Simulation summary

Within GGA-PBEsol, Li2NiIn (F-43m, no. 216) is found to have an elastic tensor component C44 of 49.26 GPa, a Poisson's ratio from the Hill-averaged bulk and shear moduli of 0.301, a speed of sound (longitudinal, polycrystalline) of 4.375 km s⁻¹, a polycrystalline transverse sound velocity of 2.333 km s⁻¹ and an elastic Debye temperature θD of 319.5 K.
Within GGA-PBEsol, ScIrSn (F-43m, no. 216) is found to have an elastic tensor component C44 of 32.71 GPa, a Drude ħω_p (rms average over x, y and z) of 4.374 eV, a directionally averaged resistivity–mean free path product of 9.649 10⁻¹⁶ Ω m², a Poisson's ratio from the Hill-averaged bulk and shear moduli of 0.365, a speed of sound (longitudinal, polycrystalline) of 4.346 km s⁻¹ and a polycrystalline transverse sound velocity of 2.005 km s⁻¹.
Within PET-MAD-S 1.6 (machine-learned potential), In4Al3Sb2As5 (R3m, no. 160) is found to have an elastic tensor component C44 of 24.45 GPa, a Poisson's ratio from the Hill-averaged bulk and shear moduli of 0.294, a Vickers hardness HV from an empirical formula of 4.053 GPa, a speed of sound (longitudinal, polycrystalline) of 4.313 km s⁻¹, a polycrystalline transverse sound velocity of 2.330 km s⁻¹ and an elastic Debye temperature θD of 255.6 K.
Within PET-OMAD-S (machine-learned potential), NaGaSe2 (R-3m, no. 166) is found to have an elastic tensor component C44 of 23.70 GPa, a Poisson's ratio from the Hill-averaged bulk and shear moduli of 0.275, a speed of sound (longitudinal, polycrystalline) of 4.015 km s⁻¹, a polycrystalline transverse sound velocity of 2.237 km s⁻¹ and an elastic Debye temperature θD of 267.0 K.